First-principles data

[DFT-r2SCAN] CsCmMo2O8 [Pccm]: energy above the hull (EAH) = 0.0 meV atom⁻¹, E_coh = 5.79 eV per atom, density ρ = 5.76 g/cm³, total magnetic moment = 0.00 μB per formula unit, spin-orbit-corrected formation energy per atom = -2.576 eV per atom
[r²SCAN with HSE06 band edges] IrAs3 [Im-3], Si on As's site, in the growth that favours it most: midgap formation energy = -0.45 eV
[DFT-r2SCAN] Au3 Sc5 [P63/mcm]: unscreened free-carrier plasma energy ħω_p = 1.73 eV, lowest principal unscreened plasma frequency = 1.64 eV, ħω of the lowest plasmon = 11.30 eV, quasi-static Q_LSPR (−ε1/ε2) at 633 nm = 0.10, percentage of solar radiation absorbed by an opaque slab = 44 %, daylight transmittance of a 10 nm film = 32 %
[DFT-r2SCAN] Al3 Au1 Hf3 Ir2 [P-62m]: absolute value of the nuclear quadrupole coupling constant of aluminum = 7.70 MHz, max. NQR freq. (Al) = 2.12 MHz
[DFT-r2SCAN] Ag3 Ge1 O5 Sc1 [C2/m]: density ρ = 6.61 g/cm³, E_hull (compound itself excluded from the hull) = 42 meV atom⁻¹, E_coh = 4.63 eV per atom
[DFT-r2SCAN] N3 Y1 Zr2 [P-3m1]: shear modulus G = 158 GPa, tensile modulus = 385 GPa
[r²SCAN+rVV10 shifted to the HSE06 gap] Cl5 Li2 Y1 [Cmcm]: photon energy at which the direct absorption coefficient reaches 1 μm⁻¹ = 6.10 eV, calculated blueshift of the absorption onset from the bandgap = 0.38 eV, photon energy at which the direct absorption coefficient reaches 10 μm⁻¹ = 6.37 eV, 589 nm absorption coefficient due to k-conserving transitions = 0.00 per μm, η_max of an ideal 0.5 μm thick solar cell (direct transitions only) = 0.0 %
[DFT-HSE06] Ca2SnGeSe4 [P2/m], -2.25% biaxial strain in the (001) plane, other dimensions held: frequency of the lowest Γ-point optical mode (negative values denote imaginary frequencies) = 14.81 cm-1
[DFT-PBEsol] Hg2 N1 Ti4 [Fd-3m]: compression modulus = 156 GPa
[r²SCAN+rVV10] film of InP(100) on Si(100): closest atomic contact across the interface = 2.24 angstrom
[DFT-r2SCAN] Al2 C1 O1 Y6 [Fm-3m]: shear modulus G = 65.7 GPa, tensile modulus = 157 GPa, ν = 0.20, density ρ = 4.62 g/cm³, bulk modulus of elasticity = 86.3 GPa, elastic anisotropy index Aᵁ = 0.01
[r²SCAN+rVV10 with HSE06 band edges] Na2S5(110)/InGaAs2(112) [zincblende (110)]: valence-band offset (Na2S5 minus InGaAs2) = -1.37 eV, conduction-band offset (Na2S5 minus InGaAs2) = 0.85 eV
[r²SCAN and r²SCAN+rVV10] Ba4 O1 P1 Sb1 [I4mm] (remark: signs depend on the cell's orientation): Pockels tensor component r33 (electronic part) = -2.50 pm/V, Pockels tensor component r51 (electronic part) = 1.09 pm/V, Pockels tensor component r13 (electronic part) = 1.05 pm/V
[RPBE] B20 CoGe [P213], (110) surface, slab: large: H adsorption energy (RPBE) = -0.09 eV, S adsorption energy (RPBE) = -0.97 eV, RPBE adsorption energy difference E_ads(H) − E_ads(S) = 0.88 eV
[DFT-PBEsol] ordered ScIn0.5Ga0.5O3 [R3], +1.5% uniaxial strain along [11-20], other dimensions held: electron effective mass = 0.42 m₀
[DFT-r2SCAN] Au1 Hf6 Sb2 [P-62m]: interband part of Im ε(ω) at a photon energy of 3 eV = 13, interband part of Im ε(ω) at a photon energy of 5 eV = 9.9
[r²SCAN with HSE06 band edges] Lu5GaS9 [P-1], Mg on Lu's site, site 2i at 0.25 0.49 0.01 (remark: further charges may be stable): ZPL position for electron capture by a center of charge 0 = 2.44 eV, reorganisation energy λ for electron capture by a centre of charge 0 = 0.56 eV, average phonon energy for electron capture in charge state 0 = 27 meV, lower limit on the Huang–Rhys factor for electron capture by a center of charge 0 = 21.2, configuration-coordinate crossing-point barrier for electron capture by the 0 charge state = 1.55 eV, vertical emission energy for radiative electron capture by the 0 state = 1.87 eV
[TASK] ordered Rb0.5Na2.5As(010) surface [Immm], 8.9 Å film: surface ionisation energy = 2.2 eV
[r²SCAN+rVV10] C24H22Cl2N4O6 [P-1]: energy above the hull (EAH) = 276 meV atom⁻¹, E_coh = 4.98 eV per atom, density ρ = 1.62 g/cm³
[DFT-r2SCAN] Ta5NbMn4 [P4/mmm]: C11 = 435 GPa, C12 = 134 GPa, C13 = 154 GPa, C33 = 369 GPa, C44 = 95.1 GPa, C66 = 79.6 GPa
[DFT (LDA)] α-carbon tetrafluoride [C2/c], at 1 GPa (remark: doubtful): hole effective mass (harmonic mean over directions) = 7.614 m₀
[DFT-HSE06] hafnon (hafnium silicate), yttrium-phosphorus pair (Y_Hf–P_Si): association energy for (P_Si–Y_Hf)• from P_Si• + Y_Hf× (positive = bound) = 0.19 eV, association energy for (P_Si–Y_Hf)× from P_Si• + Y_Hf′ (positive = bound) = 0.49 eV, association energy for (P_Si–Y_Hf)′′ from P_Si′ + Y_Hf′ (positive = bound) = 0.00 eV
[r²SCAN+rVV10] I4/mmm MoSi2(001) on Pm-3m Pd3Sn(100): interfacial work of separation = 4.31 J m⁻², closest atomic contact across the interface = 2.25 angstrom, Φ(MoSi2) − Φ(Pd3Sn) = -0.37 eV
[r²SCAN+rVV10] CdIn2Se4 (cadmium indium selenide) [I-42m]: ΔHf = -0.7 eV per atom
[r²SCAN+rVV10 and r²SCAN] Sr6P3N [R-3]: effective LO phonon energy ħω_LO = 35 meV
[r²SCAN with HSE06 band edges] YScO3 (yttrium scandate) [Ibca], oxygen self-interstitial (O_i), in the growth that favours it most (remark: further charges may be stable): formation energy (charge 0, Fermi level at VBM) = 1.76 eV, formation energy (charge -1, Fermi level at VBM) = 4.17 eV, formation energy (charge -2, Fermi level at VBM) = 5.99 eV
[DFT-r2SCAN] Au1 Sr2 Zn1 [P21/m]: principal component of the electric field gradient at the zinc site = 4.26 ×10²¹ V/m², η of the EFG at Zn = 0.59, absolute value of the nuclear quadrupole coupling constant of zinc = 12.6 MHz, max. NQR freq. (Zn) = 3.55 MHz
[r²SCAN+rVV10] Be1 Te4 Zn3 [P-43m]: specific heat cv at 298 K = 0.260 kJ/(kg K)
[DFT-r2SCAN] zircon-type terbium arsenate, at 600 K: median mean free path of heat-carrying phonons = 21 nm, median group speed of heat-conducting phonon modes = 3.1 km/s, median phonon lifetime (heat-carrying modes) = 7.0 ps
[DFT-r2SCAN] Zr4SnSb7 [Pm]: C11 = 162 GPa, C12 = 62.9 GPa, C13 = 49.4 GPa, C22 = 154 GPa, C23 = 51.8 GPa, C33 = 174 GPa
[DFT-r2SCAN] Ho1 Se2(001) surface [P4/nmm], Se-terminated, with Ho beneath: out-of-plane displacement of outer selenium atoms (positive away from the slab centre) = 0.09 angstrom
[r²SCAN+rVV10 with HSE06 band edges] film of Pt2Si(100) on CuFeO2(01-12) (remark: this method failed a lab check: a barrier's change between two metals on one substrate): Ec − EF at the interface = 0.95 eV, EF − Ev at the interface = 0.76 eV